crystal; space group; system; functional; result
orthorhombic Ba2AuS3; Immm; -; r2SCAN+rVV10; "reflectance (450 nm) 21 %; reflectance (550 nm) 17 %; reflectance (633 nm) 20 %; reflectance (650 nm) 21 %"
tetragonal Ca2Sr2SiGe; P-4m2; -; DFT-LDA; volume 31.6 Å³ per atom
beta-GaSe; P63/mmc; -; r2SCAN+rVV10; distance to the next valence band 1.07 eV
orthorhombic Sc2Ga5Al; Pbam; -; r2SCAN meta-GGA; "states at the Fermi level per eV per atom of its element (Sc 3d) 0.56; states at the Fermi level per eV per atom of its element (Ga 4s) 0.11; states at the Fermi level per eV per atom of its element (Ga 4p) 0.22; states at the Fermi level per eV per atom of its element (Al 3p) 0.22"
rhombohedral InMoN2; R-3m; -; r2SCAN+rVV10; "density of states within about 0.2 eV of the Fermi level 0.581 states/eV per atom; mean Fermi velocity 3.900 10⁵ m/s"
2H-AgCoO2; P63/mmc; N replacing O (N_O); HSE06 hybrid DFT; "transition level above valence band (0/-1) 1.06 eV; transition level below conduction band (0/-1) 1.70 eV"
rhombohedral GaCr(BO3)2; R-3; -; r2SCAN+U and HSE06; static permittivity 8.8
hexagonal NaLiO2; P63/mmc; -; r2SCAN meta-GGA; "shear modulus 45.0 GPa; Young's modulus 111 GPa; Poisson ratio 0.23; density 2.56 g/cm³; hydrostatic bulk modulus 69.0 GPa; universal anisotropy index 0.18"